Computed values

According to r²SCAN, the interface between AuNi and ZrO2 (remark: a learned potential made the glass; this method failed a lab check: effective work function on HfO₂) has an effective work function of 4.602 eV.

According to r²SCAN, Mg2Rh3Ti [Cmmm] has an absorptive part of the interband relative permittivity at 3 eV of 19 and an absorptive part of the interband relative permittivity at 5 eV of 8.2.